Experiment gives Ag a Sommerfeld coefficient of 0.61 mJ/(mol K²).
Experiment gives YbAlB4 (α, approximate, low-temperature Fermi liquid state) a Sommerfeld coefficient of 130 mJ/(mol K²).
Experiment gives LaCo2P2 a Sommerfeld coefficient of 19 mJ/(mol K²).
Experiment gives Cu a Sommerfeld coefficient of 0.69 mJ/(mol K²).
Experiments find that PdH0.78 has a Sommerfeld coefficient of 1.5 mJ/(mol K²).
Experiment gives CeCoIn5 (P4/mmm, HoCoGa5 type, electronic C/T just above Tc, rises on cooling, 2.5 K) a Sommerfeld coefficient of 290 mJ/(mol K²).
Experiments find that Fe has a Sommerfeld coefficient of 4.8 mJ/(mol K²).
Experiment gives CeAl3 a Sommerfeld coefficient of 1700 mJ/(mol K²).
Experiment gives Hg (R-3m, α, A10) a Sommerfeld coefficient of 1.8 mJ/(mol K²).
Experiment gives Zn a Sommerfeld coefficient of 0.66 mJ/(mol K²).
Experiments find that YbAgCu4 has a Sommerfeld coefficient of 250 mJ/(mol K²).
Experiment gives PrAg2In (Fm-3m, Cu2MnAl type) a Sommerfeld coefficient of 6500 mJ/(mol K²).